Simulation summary

Compound; Space group; Theory; Result
ScZr2Pt2; No. 127; r2SCAN; "shear modulus 43.9 GPa; Young's modulus 120 GPa; Poisson ratio 0.37; density 10.3 g/cm³; hydrostatic bulk modulus 149 GPa; universal anisotropy index 0.38"
HgZn2Sb3; No. 14; r2SCAN; "shear modulus 24 GPa; Young's modulus 60 GPa"
MoPd6Ga; No. 123; r2SCAN; "shear modulus 78.8 GPa; Young's modulus 208 GPa; Poisson ratio 0.32; density 11.3 g/cm³; hydrostatic bulk modulus 194 GPa; universal anisotropy index 0.31"
Ti3Zn2Al; P4/mmm; r2SCAN; "shear modulus 72.5 GPa; Young's modulus 180 GPa; Poisson ratio 0.24; density 5.34 g/cm³; hydrostatic bulk modulus 116 GPa; universal anisotropy index 0.96"
Pd17In4Se4; I4/m; r2SCAN; "shear modulus 35.2 GPa; Young's modulus 95.0 GPa; Poisson ratio 0.35; density 10.2 g/cm³; hydrostatic bulk modulus 105 GPa; universal anisotropy index 1.5"
Mn2Fe2Rh2AlB2; No. 65; r2SCAN; "shear modulus 120 GPa; Young's modulus 303 GPa"
NaAsTeO6; No. 163; r2SCAN; "shear modulus 42 GPa; Young's modulus 106 GPa"
elpasolite Rb2NaYF6; Fm-3m; r2SCAN; "shear modulus 22.8 GPa; Young's modulus 57.7 GPa; Poisson ratio 0.26; density 3.83 g/cm³; hydrostatic bulk modulus 40.9 GPa; universal anisotropy index 0.31"
PdVSe4; No. 164; r2SCAN; "shear modulus 18 GPa; Young's modulus 46 GPa"
Zr2Ni2Si3; No. 63; r2SCAN; "shear modulus 101 GPa; Young's modulus 254 GPa; Poisson ratio 0.25; density 6.22 g/cm³; hydrostatic bulk modulus 172 GPa; universal anisotropy index 0.17"
Cs2SmF5; No. 62; r2SCAN+rVV10; "shear modulus 17 GPa; Young's modulus 44 GPa"
La4Ag3In2; No. 12; r2SCAN; "shear modulus 17.3 GPa; Young's modulus 46.3 GPa; Poisson ratio 0.34; density 7.40 g/cm³; hydrostatic bulk modulus 46.9 GPa; universal anisotropy index 0.81"
Pt2CuAg; No. 166; r2SCAN; "shear modulus 67.3 GPa; Young's modulus 181 GPa; Poisson ratio 0.35; density 15.7 g/cm³; hydrostatic bulk modulus 196 GPa; universal anisotropy index 1.2"
V3AuN; Pm-3m; r2SCAN; "shear modulus 120 GPa; Young's modulus 298 GPa; Poisson ratio 0.24; density 9.48 g/cm³; hydrostatic bulk modulus 191 GPa; universal anisotropy index 0.01"
Ca3PdSn3Ge2; P-62m; r2SCAN; "shear modulus 22.2 GPa; Young's modulus 59.3 GPa; Poisson ratio 0.34; density 5.67 g/cm³; hydrostatic bulk modulus 60.0 GPa; universal anisotropy index 2.1"
Al2TeSe2; No. 9; r2SCAN+rVV10; "shear modulus 21 GPa; Young's modulus 53 GPa"